DFT results

## (001) K2NiF4-type MnSr2O4 surface, terminated by O over Sr, from the bulk band edges
r2SCAN+U results
surface electron affinity χ: 2.68 eV

## (001) NiMgO2 surface in P4/mmm, no. 123, terminated by NiO over MgO, from the bulk band edges
HSE06 results
surface electron affinity χ: 1.44 eV

## (010) SnMnCs2Te4 surface in Fddd, no. 70, terminated by 2 Te over Cs2MnSn, from the bulk band edges
r2SCAN+rVV10 results
surface electron affinity χ: 3.93 eV

## Bi2O2S in Pnnm, (110) surface, ending in Bi over O, from the bulk band edges
HSE06 results
surface electron affinity χ: 3.40 eV

## (010) clinopyroxene MgCaGe2O6 surface, terminated by MgO2 over CaO2, from the bulk band edges
HSE06 results
surface electron affinity χ: 2.93 eV

## (010) ZnLiNaSe2 surface in C2/m, no. 12, 6.1 Å thin film
r2SCAN results
surface electron affinity χ: 3.16 eV

## (10-12) TaBiSrO6 surface in P-31c, no. 163, terminated by 2 O over O, from the bulk band edges
HSE06 results
surface electron affinity χ: 5.23 eV

## (100) Tm2OS2 surface in P21/c, no. 14, terminated by S over Tm, from the bulk band edges
r2SCAN results
remark: 4f levels left out
surface electron affinity χ: 2.32 eV